Calculated properties

[DFT (r2SCAN)] ordered Hg₀.₅Zn₀.₅O (Pna2₁, No. 33): Zn–O nearest-neighbor distance = 1.93 Å, Hg–O nearest-neighbor distance = 2.01 Å
[r2SCAN+U] Sr₂FeSnO₆ (Fm-3m, No. 225): Fe–O nearest-neighbor distance = 1.93 Å, Sn–O nearest-neighbor distance = 2.03 Å, Sr–O nearest-neighbor distance = 2.80 Å
[DFT (r2SCAN)] KBaNpO₄ (I4mm, No. 107): Np–O nearest-neighbor distance = 2.00 Å, Ba–O nearest-neighbor distance = 2.60 Å, K–O nearest-neighbor distance = 2.66 Å
[r2SCAN+rVV10] C₁₃H₄BF₁₀NO₂S (P-1, No. 2): H–N nearest-neighbor distance = 1.03 Å, C–H nearest-neighbor distance = 1.09 Å, C–F nearest-neighbor distance = 1.33 Å, nearest-neighbour C–C distance = 1.38 Å, B–N nearest-neighbor distance = 1.40 Å, O–S nearest-neighbor distance = 1.43 Å
[r2SCAN+U] Na₂GaVF₈ (Cmmm, No. 65): Ga–F nearest-neighbor distance = 1.82 Å, V–F nearest-neighbor distance = 1.87 Å, Na–F nearest-neighbor distance = 2.21 Å
[r2SCAN+U] Li₂CaMnCl₆ (R3, No. 146): Li–Cl nearest-neighbor distance = 2.47 Å, Mn–Cl nearest-neighbor distance = 2.53 Å, Ca–Cl nearest-neighbor distance = 2.70 Å
[DFT (r2SCAN)] Nb₃V₈Mo (P3m1, No. 156): nearest-neighbour V–V distance = 2.48 Å, Nb–V nearest-neighbor distance = 2.86 Å, V–Mo nearest-neighbor distance = 2.86 Å
[DFT (r2SCAN)] MgPtCuIn (F-43m, No. 216): Mg–Cu nearest-neighbor distance = 2.76 Å, Mg–Pt nearest-neighbor distance = 2.76 Å, Pt–In nearest-neighbor distance = 2.76 Å
[DFT (r2SCAN)] CaLaSn₆ (P4/mmm, No. 123): Ca–Sn nearest-neighbor distance = 3.34 Å, nearest-neighbour Sn–Sn distance = 3.34 Å, La–Sn nearest-neighbor distance = 3.37 Å
[r2SCAN+rVV10] Sr₆SeS₅ (C2/m, No. 12): Sr–S nearest-neighbor distance = 2.98 Å, Sr–Se nearest-neighbor distance = 3.07 Å
[DFT (r2SCAN)] BaAg2AlS4 (I222): Al–S nearest-neighbor distance = 2.26 Å, Ag–S nearest-neighbor distance = 2.47 Å, Ba–S nearest-neighbor distance = 3.22 Å
[DFT (r2SCAN)] Na₆FeS₄ (P6₃mc, No. 186): Fe–S nearest-neighbor distance = 2.35 Å, Na–S nearest-neighbor distance = 2.74 Å
[DFT (r2SCAN)] BiInF₄ (I4₁/amd, No. 141): Bi–F nearest-neighbor distance = 2.41 Å, In–F nearest-neighbor distance = 2.74 Å
[DFT (r2SCAN)] MnNiZn₂ (I4/mmm, No. 139): Mn–Zn nearest-neighbor distance = 2.61 Å, Ni–Zn nearest-neighbor distance = 2.61 Å
[DFT (r2SCAN)] Ca₃PdAl₃ (C2/m, No. 12): Pd–Al nearest-neighbor distance = 2.48 Å, nearest-neighbour Al–Al distance = 2.73 Å, Ca–Pd nearest-neighbor distance = 3.14 Å, Ca–Al nearest-neighbor distance = 3.18 Å
[DFT (r2SCAN)] Sr2ScNbO6 (C2/m): Nb–O nearest-neighbor distance = 1.99 Å, Sc–O nearest-neighbor distance = 2.09 Å, Sr–O nearest-neighbor distance = 2.52 Å
[DFT (r2SCAN)] V₆CrRu (Cmmm, No. 65): V–Cr nearest-neighbor distance = 2.52 Å, nearest-neighbour V–V distance = 2.53 Å, V–Ru nearest-neighbor distance = 2.57 Å
[DFT (r2SCAN)] NdZn₅ (P6/mmm, No. 191): nearest-neighbour Zn–Zn distance = 2.59 Å, Nd–Zn nearest-neighbor distance = 3.09 Å
[DFT (r2SCAN)] CrMn₃Ir₁₂ (P4/mmm, No. 123): Cr–Ir nearest-neighbor distance = 2.68 Å, nearest-neighbour Ir–Ir distance = 2.68 Å, Mn–Ir nearest-neighbor distance = 2.69 Å
[DFT (r2SCAN)] CsRb3Bi2O5 (Cm): Bi–O nearest-neighbor distance = 2.02 Å, Rb–O nearest-neighbor distance = 2.76 Å, Cs–O nearest-neighbor distance = 3.07 Å
[DFT (r2SCAN)] MgAgAuAl (F-43m, No. 216): Ag–Al nearest-neighbor distance = 2.79 Å, Mg–Ag nearest-neighbor distance = 2.79 Å, Mg–Au nearest-neighbor distance = 2.79 Å
[DFT (r2SCAN)] Mn₂P₂S₇ (C2, No. 5): P–S nearest-neighbor distance = 2.00 Å, Mn–S nearest-neighbor distance = 2.39 Å
[DFT (r2SCAN)] Ba₄SrAl₆ (P-6m2, No. 187): nearest-neighbour Al–Al distance = 2.71 Å, Ba–Al nearest-neighbor distance = 3.50 Å, Sr–Al nearest-neighbor distance = 3.50 Å
[DFT (r2SCAN)] Na₂LiGaP₂ (Ibam, No. 72): Ga–P nearest-neighbor distance = 2.42 Å, Li–P nearest-neighbor distance = 2.57 Å, Na–P nearest-neighbor distance = 2.94 Å